{"compound": "Hg2Cd5S6Se", "space_group": "R3m", "method": "Stillinger-Weber (force field)", "Voigt–Reuss–Hill shear modulus [GPa]": 34.59, "VRH Young's modulus [GPa]": 87.28, "single-crystal elastic constant C11 [GPa]": 110.1, "single-crystal elastic constant C12 [GPa]": 37.28, "single-crystal elastic constant C13 [GPa]": 34.88, "single-crystal elastic constant C33 [GPa]": 115.0}
{"compound": "Ta2Sr3O3S4", "space_group": "P6_3", "method": "SevenNet-0 (machine-learned potential)", "Voigt–Reuss–Hill shear modulus [GPa]": 18.83, "VRH Young's modulus [GPa]": 49.97, "single-crystal elastic constant C11 [GPa]": 62.75, "single-crystal elastic constant C12 [GPa]": 34.04, "single-crystal elastic constant C13 [GPa]": 37.75, "single-crystal elastic constant C33 [GPa]": 99.53}
{"compound": "lithium zirconium rhodium germanide LiZrRhGe", "space_group": "F-43m", "method": "GGA-PBEsol", "Voigt–Reuss–Hill shear modulus [GPa]": 71.18, "VRH Young's modulus [GPa]": 184.1, "single-crystal elastic constant C11 [GPa]": 205.8, "single-crystal elastic constant C12 [GPa]": 119.8, "single-crystal elastic constant C44 [GPa]": 99.83}
{"compound": "GaAl3As4", "space_group": "Pm", "method": "PET-OMAD-S (machine-learned potential)", "Voigt–Reuss–Hill shear modulus [GPa]": 35.36, "VRH Young's modulus [GPa]": 90.53, "Poisson's ratio (Voigt–Reuss–Hill average)": 0.280, "estimated Vickers hardness (empirical correlation) [GPa]": 5.339, "speed of sound (longitudinal, polycrystalline) [km s⁻¹]": 5.322, "isotropic aggregate VS [km s⁻¹]": 2.941}
{"compound": "Ba-La-Ga compound BaLa2Ga3", "space_group": "P4/mmm", "method": "MACE-MPA-0 (machine-learned potential)", "Voigt–Reuss–Hill shear modulus [GPa]": 18.94, "VRH Young's modulus [GPa]": 48.54, "single-crystal elastic constant C11 [GPa]": 51.24, "single-crystal elastic constant C12 [GPa]": 32.35, "single-crystal elastic constant C13 [GPa]": 28.15, "single-crystal elastic constant C33 [GPa]": 53.05}
{"compound": "lutetium niobium oxide LuNbO4", "space_group": "F-43m", "method": "PBEsol+D3(BJ)-ATM", "Voigt–Reuss–Hill shear modulus [GPa]": 10.14, "VRH Young's modulus [GPa]": 29.05, "single-crystal elastic constant C11 [GPa]": 81.14, "single-crystal elastic constant C12 [GPa]": 66.92, "single-crystal elastic constant C44 [GPa]": 12.87}
{"compound": "Cs3ClBr2", "space_group": "P-3m1", "method": "GGA-PBEsol", "Voigt–Reuss–Hill shear modulus [GPa]": 6.02, "VRH Young's modulus [GPa]": 15.69, "single-crystal elastic constant C11 [GPa]": 20.92, "single-crystal elastic constant C12 [GPa]": 7.71, "single-crystal elastic constant C13 [GPa]": 11.09}
{"compound": "Mo2TiSi3C6", "space_group": "P3m1", "method": "PET-OMat-S (machine-learned potential)", "Voigt–Reuss–Hill shear modulus [GPa]": 61.71, "VRH Young's modulus [GPa]": 167.6, "single-crystal elastic constant C11 [GPa]": 309.6, "single-crystal elastic constant C12 [GPa]": 114.6, "single-crystal elastic constant C13 [GPa]": 133.7, "single-crystal elastic constant C33 [GPa]": 403.2}
{"compound": "Si7C5", "space_group": "P31m", "method": "Tersoff (force field)", "Voigt–Reuss–Hill shear modulus [GPa]": 339.0, "VRH Young's modulus [GPa]": 736.7, "highest Γ-point phonon frequency of the simulation cell [cm⁻¹]": 2174, "ΔE_mix vs. P63/mmc Si and P63/mmc C [meV per atom]": -2.948, "Poisson's ratio (Voigt–Reuss–Hill average)": 0.087, "estimated Vickers hardness (empirical correlation) [GPa]": 51.19}
{"compound": "Zn2Ag4Si2Se7S", "space_group": "P1", "method": "r2SCAN meta-GGA", "Voigt–Reuss–Hill shear modulus [GPa]": 17.83, "VRH Young's modulus [GPa]": 48.44, "highest Γ-point phonon frequency of the simulation cell [cm⁻¹]": 472.5, "mixing enthalpy with respect to Pc Ag2ZnSiS4 and Pc Ag2ZnSiSe4 [meV per atom]": 0.233, "Poisson's ratio (Voigt–Reuss–Hill average)": 0.358, "speed of sound (longitudinal, polycrystalline) [km s⁻¹]": 3.919}
{"compound": "WTaCN", "space_group": "P3m1", "method": "PET-MAD-S 1.6 (machine-learned potential)", "remark": "doubtful: it relaxed to a cell whose proportions differ from the given one's by over 8%", "Voigt–Reuss–Hill shear modulus [GPa]": 125.2, "VRH Young's modulus [GPa]": 332.1, "single-crystal elastic constant C11 [GPa]": 454.2, "single-crystal elastic constant C12 [GPa]": 232.4, "single-crystal elastic constant C13 [GPa]": 247.1, "single-crystal elastic constant C33 [GPa]": 509.4}
{"compound": "zirconium titanium tin silicide Zr3Ti3Sn2Si", "space_group": "P-62m", "method": "PET-MAD-S 1.6 (machine-learned potential)", "Voigt–Reuss–Hill shear modulus [GPa]": 52.36, "VRH Young's modulus [GPa]": 133.3, "single-crystal elastic constant C11 [GPa]": 159.7, "single-crystal elastic constant C12 [GPa]": 67.67, "single-crystal elastic constant C13 [GPa]": 71.59, "single-crystal elastic constant C33 [GPa]": 142.6}
{"compound": "CaSn3Se4", "space_group": "Pm-3m", "method": "r2SCAN meta-GGA", "Voigt–Reuss–Hill shear modulus [GPa]": 29.40, "VRH Young's modulus [GPa]": 74.61, "highest Γ-point phonon frequency of the simulation cell [cm⁻¹]": 177.3, "Poisson's ratio (Voigt–Reuss–Hill average)": 0.269, "speed of sound (longitudinal, polycrystalline) [km s⁻¹]": 4.127, "isotropic aggregate VS [km s⁻¹]": 2.321}
{"compound": "cobalt platinum germanide CoPtGe", "space_group": "F-43m", "method": "PET-OMat-S (machine-learned potential)", "Voigt–Reuss–Hill shear modulus [GPa]": 45.24, "VRH Young's modulus [GPa]": 124.5, "single-crystal elastic constant C11 [GPa]": 252.6, "single-crystal elastic constant C12 [GPa]": 124.2, "single-crystal elastic constant C44 [GPa]": 35.69, "Poisson's ratio (Voigt–Reuss–Hill average)": 0.376}
{"compound": "potassium indium bismuth iodide K2InBiI6", "space_group": "R3", "method": "PET-MAD-S 1.6 (machine-learned potential)", "Voigt–Reuss–Hill shear modulus [GPa]": 3.86, "VRH Young's modulus [GPa]": 10.52, "single-crystal elastic constant C11 [GPa]": 18.51, "single-crystal elastic constant C12 [GPa]": 11.90, "single-crystal elastic constant C13 [GPa]": 10.87, "single-crystal elastic constant C33 [GPa]": 13.70}
{"compound": "thallium gallium aluminum nitride TlGa3Al2N6", "space_group": "P3m1", "method": "GGA-PBEsol", "Voigt–Reuss–Hill shear modulus [GPa]": 89.07, "VRH Young's modulus [GPa]": 228.1, "single-crystal elastic constant C11 [GPa]": 298.5, "single-crystal elastic constant C12 [GPa]": 114.2, "single-crystal elastic constant C13 [GPa]": 94.75, "single-crystal elastic constant C33 [GPa]": 355.1}
{"compound": "Ba2PI", "space_group": "P-3m1", "method": "GGA-PBEsol", "Voigt–Reuss–Hill shear modulus [GPa]": 14.06, "VRH Young's modulus [GPa]": 35.87, "single-crystal elastic constant C11 [GPa]": 44.38, "single-crystal elastic constant C12 [GPa]": 20.17, "single-crystal elastic constant C13 [GPa]": 14.03}
{"compound": "B1 LaSe", "method": "PET-OMAD-S (machine-learned potential)", "Voigt–Reuss–Hill shear modulus [GPa]": 18.89, "VRH Young's modulus [GPa]": 52.79, "single-crystal elastic constant C11 [GPa]": 181.2, "single-crystal elastic constant C12 [GPa]": 37.68, "single-crystal elastic constant C44 [GPa]": 4.12, "Poisson's ratio (Voigt–Reuss–Hill average)": 0.397}
{"compound": "Cr-Pd-Rh compound CrPd3Rh5", "space_group": "Imm2", "method": "SevenNet-l3i5 (machine-learned potential)", "Voigt–Reuss–Hill shear modulus [GPa]": 63.73, "VRH Young's modulus [GPa]": 173.5, "Poisson's ratio (Voigt–Reuss–Hill average)": 0.361, "speed of sound (longitudinal, polycrystalline) [km s⁻¹]": 5.103, "isotropic aggregate VS [km s⁻¹]": 2.377, "θD^el [K]": 326.9}
{"compound": "titanium magnesium carbide Ti3MgC", "space_group": "Pm-3m", "method": "PET-OMAD-S (machine-learned potential)", "Voigt–Reuss–Hill shear modulus [GPa]": 83.72, "VRH Young's modulus [GPa]": 208.9, "single-crystal elastic constant C11 [GPa]": 269.2, "single-crystal elastic constant C12 [GPa]": 72.13, "single-crystal elastic constant C44 [GPa]": 75.07, "Poisson's ratio (Voigt–Reuss–Hill average)": 0.247}
{"compound": "AlGa2B2As5", "space_group": "R3m", "method": "GGA-PBEsol", "Voigt–Reuss–Hill shear modulus [GPa]": 54.04, "VRH Young's modulus [GPa]": 134.1, "single-crystal elastic constant C11 [GPa]": 157.8, "single-crystal elastic constant C12 [GPa]": 44.97, "single-crystal elastic constant C13 [GPa]": 42.52, "single-crystal elastic constant C33 [GPa]": 205.4}
{"compound": "cesium calcium zinc sulfide Cs2CaZn2S4", "space_group": "C2/m", "method": "GGA-PBEsol", "Voigt–Reuss–Hill shear modulus [GPa]": 19.88, "VRH Young's modulus [GPa]": 49.50, "Poisson's ratio (Voigt–Reuss–Hill average)": 0.245, "speed of sound (longitudinal, polycrystalline) [km s⁻¹]": 3.804, "isotropic aggregate VS [km s⁻¹]": 2.210, "θD^el [K]": 247.7}
{"compound": "Ti-Cu-Al compound TiCuAl", "space_group": "Imma", "method": "MACE-MPA-0 (machine-learned potential)", "Voigt–Reuss–Hill shear modulus [GPa]": 70.41, "VRH Young's modulus [GPa]": 176.9, "Poisson's ratio (Voigt–Reuss–Hill average)": 0.256, "speed of sound (longitudinal, polycrystalline) [km s⁻¹]": 6.428, "isotropic aggregate VS [km s⁻¹]": 3.680, "θD^el [K]": 496.5}
{"compound": "Mn-Ru-Zn compound MnRu2Zn", "space_group": "Fm-3m", "method": "MACE-MPA-0 (machine-learned potential)", "remark": "not the ground state", "Voigt–Reuss–Hill shear modulus [GPa]": 87.63, "VRH Young's modulus [GPa]": 230.9, "single-crystal elastic constant C11 [GPa]": 284.4, "single-crystal elastic constant C12 [GPa]": 174.1, "single-crystal elastic constant C44 [GPa]": 119.5, "Poisson's ratio (Voigt–Reuss–Hill average)": 0.318}
{"compound": "lithium vanadium telluride LiVTe2", "space_group": "P6_3/mmc", "method": "PET-OMat-S (machine-learned potential)", "Voigt–Reuss–Hill shear modulus [GPa]": 25.78, "VRH Young's modulus [GPa]": 63.90, "single-crystal elastic constant C11 [GPa]": 73.36, "single-crystal elastic constant C12 [GPa]": 23.19, "single-crystal elastic constant C13 [GPa]": 25.55, "single-crystal elastic constant C33 [GPa]": 72.20}
{"compound": "Ag-Hg-Ga compound Ag6HgGa", "space_group": "P4/mmm", "method": "PET-MAD-S 1.6 (machine-learned potential)", "Voigt–Reuss–Hill shear modulus [GPa]": 21.65, "VRH Young's modulus [GPa]": 59.62, "single-crystal elastic constant C11 [GPa]": 96.58, "single-crystal elastic constant C12 [GPa]": 72.58, "single-crystal elastic constant C13 [GPa]": 73.04, "single-crystal elastic constant C33 [GPa]": 97.66}
{"compound": "tungsten hafnium oxide WHf2O6", "space_group": "C2", "method": "PET-OMat-S (machine-learned potential)", "Voigt–Reuss–Hill shear modulus [GPa]": 15.73, "VRH Young's modulus [GPa]": 41.37, "highest Γ-point phonon frequency of the simulation cell [cm⁻¹]": 914.3, "Poisson's ratio (Voigt–Reuss–Hill average)": 0.315, "speed of sound (longitudinal, polycrystalline) [km s⁻¹]": 3.338, "isotropic aggregate VS [km s⁻¹]": 1.736}
{"compound": "potassium iron fluoride KFeF6", "space_group": "R-3", "method": "GGA-PBEsol", "Voigt–Reuss–Hill shear modulus [GPa]": 8.65, "VRH Young's modulus [GPa]": 22.03, "single-crystal elastic constant C11 [GPa]": 28.11, "single-crystal elastic constant C12 [GPa]": 9.50, "single-crystal elastic constant C13 [GPa]": 8.15, "single-crystal elastic constant C33 [GPa]": 39.70}
{"compound": "LaO2", "space_group": "Fm-3m", "method": "GGA-PBEsol", "Voigt–Reuss–Hill shear modulus [GPa]": 23.46, "VRH Young's modulus [GPa]": 66.27, "Poisson's ratio (Voigt–Reuss–Hill average)": 0.412}
{"compound": "SrPbMgH6", "space_group": "P3m1", "system": "on the lattice of BaSrMgH6", "method": "N12", "Voigt–Reuss–Hill shear modulus [GPa]": 22.79, "VRH Young's modulus [GPa]": 50.70, "single-crystal elastic constant C11 [GPa]": 57.67, "single-crystal elastic constant C12 [GPa]": 5.25, "single-crystal elastic constant C13 [GPa]": 6.35}
{"compound": "YNiP2", "space_group": "I-4m2", "method": "PET-OMat-S (machine-learned potential)", "Voigt–Reuss–Hill shear modulus [GPa]": 79.05, "VRH Young's modulus [GPa]": 194.4, "single-crystal elastic constant C11 [GPa]": 218.3, "single-crystal elastic constant C12 [GPa]": 78.87, "single-crystal elastic constant C13 [GPa]": 71.16, "single-crystal elastic constant C33 [GPa]": 200.4}
{"compound": "Ag-Co-Al compound AgCo2Al3", "space_group": "P4/mmm", "method": "PET-OMAD-S (machine-learned potential)", "Voigt–Reuss–Hill shear modulus [GPa]": 75.42, "VRH Young's modulus [GPa]": 192.1, "single-crystal elastic constant C11 [GPa]": 278.3, "single-crystal elastic constant C12 [GPa]": 72.96, "single-crystal elastic constant C13 [GPa]": 103.5, "single-crystal elastic constant C33 [GPa]": 173.6}